Computed values

HSE gives copper at an interstitial site (Cu_{i}) in amorphous zirconium-aluminum-oxygen (18.2 at.% Zr, 18.2 at.% Al and 63.6 at.% O) (avg. over sites) (remark: this method missed its lab check; a learned potential made the glass) an Et − EV, vertical transition -1 → 0 of 2.61 eV and a -1 → 0 charge transition level below the conduction band bottom, atoms fixed in the relaxed structure of charge state -1 of 2.68 eV.
HSE predicts that a germanium-on-lanthanum substitution (Ge_{La}) in amorphous lanthanum-aluminum-oxygen (20 at.% La, 20 at.% Al and 60 at.% O) (avg. over sites) (remark: this method missed its lab check; a learned potential made the glass) has an Et − EV, vertical transition 0 → +1 of 0.92 eV, a 0 → +1 charge transition level below the conduction band bottom, atoms fixed in the relaxed structure of charge state 0 of 4.34 eV, an Et − EV, vertical transition 0 → -1 of 4.27 eV, a 0 → -1 charge transition level below the conduction band bottom, atoms fixed in the relaxed structure of charge state 0 of 1.00 eV, an Et − EV, vertical transition -1 → 0 of 0.66 eV and a -1 → 0 charge transition level below the conduction band bottom, atoms fixed in the relaxed structure of charge state -1 of 4.60 eV.
HSE predicts that a barium-on-strontium substitution (Ba_{Sr}) in amorphous strontium-titanium-oxygen (20 at.% Sr, 20 at.% Ti and 60 at.% O) (avg. over sites) (remark: this method missed its lab check; a learned potential made the glass) has an Et − EV, vertical transition +1 → 0 of 2.36 eV and a +1 → 0 charge transition level below the conduction band bottom, atoms fixed in the relaxed structure of charge state +1 of 2.49 eV.
HSE predicts that Se on N's site in amorphous Si3N4 (mean over sites) (remark: this method missed its lab check in oxides; a learned potential made the glass; only 2 of 6 sites gave a value) has an Et − EV, vertical transition -1 → 0 of 0.93 eV and a -1 → 0 charge transition level below the conduction band bottom, atoms fixed in the relaxed structure of charge state -1 of 3.10 eV.
HSE predicts that As on Sn's site in amorphous SnO2 (mean over sites) (remark: this method missed its lab check; a learned potential made the glass) has an Et − EV, vertical transition 0 → +1 of 0.92 eV, a 0 → +1 charge transition level below the conduction band bottom, atoms fixed in the relaxed structure of charge state 0 of 1.41 eV, an Et − EV, vertical transition -1 → 0 of 0.81 eV and a -1 → 0 charge transition level below the conduction band bottom, atoms fixed in the relaxed structure of charge state -1 of 1.50 eV.